DFT results

## Bi6Ti3RuO18 (P1)
DFT-r2SCAN results
density: 8.17 g/cm³

## Mn3Co3Ga2 (P-4m2)
DFT-r2SCAN results
density: 8.24 g/cm³
energy above competing phases: 8 meV/atom
cohesive energy: 3.94 eV/atom
states at Fermi level: 0.29 per eV per atom

## half-Heusler PbPtZr
DFT-r2SCAN results
density: 12.13 g/cm³
mean distance to the nearest neighbour: 2.799 Å
lattice constant a: 6.465 Å
mean distance from the Pb site to its 4 nearest neighbours: 2.799 Å

## tetragonal CaGa2Pd2 (I4/mmm, tetragonal)
DFT-PBEsol results
density: 7.15 g/cm³
energy above competing phases: 30 meV/atom
states at Fermi level: 0.46 per eV per atom

## amorphous Mo0.72Ti0.16Ta0.12
DFT-r2SCAN results
remark: a learned potential made the glass; some cells are partly ordered
density: 9.90 g/cm³

## amorphous Co67B33
DFT-r2SCAN results
remark: a learned potential made the glass
density: 7.94 g/cm³

## rhombohedral AsCa2CuGe2 (R3m, rhombohedral)
DFT-r2SCAN results
density: 4.62 g/cm³
energy above competing phases: 13 meV/atom
cohesive energy: 3.85 eV/atom
states at Fermi level: 0.03 per eV per atom

## monoclinic magnesium tetraphosphide (C2/c, monoclinic)
r²SCAN+rVV10 results
density: 2.53 g/cm³
cohesive energy: 3.61 eV/atom
measured: MgP4 (CdP4 type, P21/c): density 2.56 g/cm³ (powder, directly measured density)

## Pt3Ge (C2/m)
DFT-r2SCAN results
density: 17.77 g/cm³
energy above competing phases: 3 meV/atom
cohesive energy: 5.55 eV/atom
states at Fermi level: 0.18 per eV per atom

## tetragonal Ir4Mn (I4/m, tetragonal)
DFT-r2SCAN results
density: 19.52 g/cm³
energy above competing phases: 17 meV/atom
cohesive energy: 6.54 eV/atom
states at Fermi level: 0.77 per eV per atom

## amorphous Al0.53Ca0.47Ox
r²SCAN+rVV10 results
remark: a learned potential made the glass
density: 2.938 g/cm³
Young's modulus: 95.6 GPa
mean coordination of the cations: 4.96
mean bond length: 2.110 Å
formation energy: -3.27 eV/atom

## amorphous aluminum silicon yttrium oxynitride (Al0.55Si0.38Y0.07O1.271N0.279)
r²SCAN+rVV10 results
remark: a learned potential made the glass
density: 3.043 g/cm³
Young's modulus: 131.234 GPa
mean coordination of the cations: 4.303
mean bond length: 1.811 Å
formation energy: -2.768 eV/atom

## Cs4Cu3AuTe14Se2 (P1)
r²SCAN+rVV10 results
density: 5.77 g/cm³
energy above competing phases: 27 meV/atom
cohesive energy: 2.92 eV/atom

## MgZn3Po4 (P-43m)
DFT-HSE06 results
density: 6.596 g/cm³
mean distance to the nearest neighbour: 2.774 Å
lattice constant a: 6.431 Å
mean distance from the Zn site to its 4 nearest neighbours: 2.762 Å

## monoclinic CCaLa (C2/m, monoclinic)
DFT-r2SCAN results
density: 3.36 g/cm³
energy above competing phases: 5 meV/atom
cohesive energy: 4.73 eV/atom
states at Fermi level: 0.61 per eV per atom

## CoRu5Sn6 (C2/m)
DFT-r2SCAN results
density: 9.101 g/cm³
mean distance to the nearest neighbour: 2.663 Å
lattice constant a: 10.94 Å
lattice constant b: 8.782 Å
lattice constant c: 5.419 Å
β of the conventional cell: 116.5 °

## cubic BaCu3S3 (Pm-3n, cubic)
DFT-r2SCAN results
density: 5.21 g/cm³
energy above competing phases: -22 meV/atom
cohesive energy: 4.14 eV/atom
states at Fermi level: 0.29 per eV per atom

## tetragonal Au3Ba2In4Zn (P-4m2, tetragonal)
DFT-r2SCAN results
density: 8.82 g/cm³

## triclinic N4SnSr4 (P-1, triclinic)
DFT-r2SCAN results
density: 5.01 g/cm³
energy above competing phases: 30 meV/atom
cohesive energy: 3.98 eV/atom

## WNb2S2Se2Te2 (P3m1)
r²SCAN+rVV10 results
density: 6.837 g/cm³
mean distance to the nearest neighbour: 2.595 Å
lattice constant a: 3.404 Å
lattice constant c: 40.99 Å
mean distance from the Nb site to its 6 nearest neighbours: 2.677 Å

## B2 AlPd (Pm-3m, cubic)
DFT-r2SCAN results
density: 7.795 g/cm³
mean distance to the nearest neighbour: 2.643 Å
lattice constant a: 3.052 Å
mean distance from Al to its 8 nearest neighbours: 2.643 Å
measured: density 7.812 g/cm³ (cubic, phase stable above 1128 K, X-ray), a = 3.036 Å (CsCl type, high-temperature form)

## triclinic B2InN5Sc2 (P-1, triclinic)
DFT-r2SCAN results
density: 4.560 g/cm³
mean distance to the nearest neighbour: 1.702 Å
lattice constant a: 5.271 Å
lattice constant b: 5.829 Å
lattice constant c: 7.620 Å
mean distance from the B site to its 6 nearest neighbours: 2.038 Å

## orthorhombic SbTe5 (C222_1, orthorhombic)
r²SCAN+D4 results
density: 5.88 g/cm³
energy above competing phases: 38 meV/atom

## trigonal As4Sb2Sn2Sr (P-3m1, trigonal)
DFT-PBEsol results
density: 6.13 g/cm³
energy above competing phases: 14 meV/atom

## CuPt-ordered InGaP2 (R3m)
DFT-r2SCAN results
density: 4.45 g/cm³
energy above competing phases: 42 meV/atom
cohesive energy: 3.41 eV/atom

## amorphous Se0.6Sb0.24Ge0.16
a learned potential results
density: 4.751 g/cm³
number density: 32.426 atoms/nm³
mean coordination: 2.674

## V6Fe12Ga5Ge (Cmmm)
DFT-r2SCAN results
density: 7.95 g/cm³
energy above competing phases: 82 meV/atom
cohesive energy: 4.37 eV/atom
states at Fermi level: 0.52 per eV per atom

## rhombohedral N3ScW (R3c, rhombohedral)
DFT-r2SCAN results
density: 7.78 g/cm³
cohesive energy: 6.38 eV/atom

## rhombohedral CeKS2 (R-3m, rhombohedral)
DFT-r2SCAN results
density: 3.55 g/cm³
energy above competing phases: -133 meV/atom
cohesive energy: 4.84 eV/atom

## amorphous Zn62W20Ga18 oxide
r²SCAN+rVV10 results
remark: a learned potential made the glass
density: 5.87 g/cm³

## amorphous Ti65Hf25Y10 oxide
r²SCAN+rVV10 results
remark: a learned potential made the glass
density: 5.55 g/cm³

## monoclinic Pt2ScSi3 (C2/m, monoclinic)
DFT-r2SCAN results
density: 8.78 g/cm³